{"compound": "AlV4S8", "space_group": "F-43m", "system": "(110) surface, top layer S, then S and V", "method": "DFT-r2SCAN", "surface energy [J/m²]": 0.58}
{"compound": "4H-AlN", "space_group": "P63mc", "method": "DFT-r2SCAN", "strongest infrared line [cm-1]": 670, "strongest infrared line's intensity [km/mol]": 1332, "total infrared intensity [km/mol]": 2080, "highest polar longitudinal frequency [cm-1]": 917, "measured": "AlN (hexagonal, P63mc): zone-centre LO phonon 912 cm⁻¹ (single crystal, E1, infrared spectroscopy)"}
{"compound": "Y3ScS6", "space_group": "P21/m", "system": "n-type carriers", "method": "r2SCAN with spin–orbit coupling", "Seebeck coefficient at 300 K (doping 1e+18 per cm³) [μV/K]": -502, "Seebeck coefficient at 300 K (doping 1e+19 per cm³) [μV/K]": -306, "Seebeck coefficient at 300 K (doping 1e+20 per cm³) [μV/K]": -127, "Seebeck coefficient at 300 K (doping 1e+21 per cm³) [μV/K]": -17}
{"compound": "Sr2CaTi3O9", "space_group": "P4/mmm", "method": "DFT-HSE06", "calculated band gap [eV]": 3.38}
{"compound": "BaScSb", "space_group": "I4/mmm", "method": "r2SCAN+rVV10", "quadrupole coupling size (Sc) [MHz]": 14.4, "highest NQR line (Sc) [MHz]": 2.99, "field gradient Vzz (Sb) [×10²¹ V/m²]": -0.09, "field gradient's asymmetry (Sb)": 0.00, "quadrupole coupling size (Sb) [MHz]": 1.24, "highest NQR line (Sb) [MHz]": 0.373}
{"compound": "BaSr2O3", "space_group": "P-3m1", "system": "V_Ba, at the chemical potential limit most favorable to the defect", "method": "r2SCAN with HSE06 band edges", "remark": "further charges may be stable", "formation energy with Fermi level at valence band top (charge 0) [eV]": 2.81, "formation energy with Fermi level at valence band top (charge -1) [eV]": 3.24, "formation energy with Fermi level at valence band top (charge -2) [eV]": 4.29}
{"compound": "MgO", "space_group": "P3m1", "method": "DFT-r2SCAN", "lowest optical phonon at the zone centre (negative if imaginary) [cm⁻¹]": 98.62}
{"compound": "KCuUTe3", "space_group": "Cmcm", "method": "r2SCAN+rVV10", "electron density of states mass [m_e]": 3.4, "effective density of conduction states at 300 K [per cm³]": 1.6e+20, "distance to the next conduction band of its spin [eV]": 0.12, "hole mass [m_e]": 2.9, "hole density of states mass [m_e]": 7.0, "effective density of valence states at 300 K [per cm³]": 4.6e+20}
{"compound": "P-62m Pd2Si(0001) on P63/mmc Nb4AlC3(0001)", "method": "r2SCAN+rVV10", "work of separation [J/m²]": 4.46, "shortest distance across [Å]": 2.75, "contact potential [eV]": 0.0475}
{"compound": "Fe4GeP3", "space_group": "Pm", "method": "DFT-r2SCAN", "bulk modulus [GPa]": 154}
{"compound": "VCo", "space_group": "Pm-3m", "method": "DFT-PBEsol", "volume [Å³ per atom]": 11.7}
{"compound": "MoBe12", "space_group": "I4/mmm", "method": "DFT-r2SCAN", "electrons outside the atoms per formula unit": 12.45}